DFT results

| compound | space group | theory | result |
|---|---|---|---|
| CdTlBr2F | P2_1/m, #11 | r2SCAN+rVV10 | mh* (4° from c) 0.96 m₀; hole effective mass along b 5.0 m₀; valence-band hole effective mass at an angle of 4° to the reciprocal axis a* 7.2 m₀ |
| Na3CmI6 | C2, #5 | r2SCAN+rVV10 | valence-band hole effective mass at an angle of 2° to the reciprocal axis c* 0.91 m₀; hole eff. mass (2° from a) 2.0 m₀; hole effective mass along b 2.2 m₀ |